LDA predicts that CrO3 (space group Ama2) has a unit-cell volume of 207.1 Å³ and a number of atoms in the cell of 16.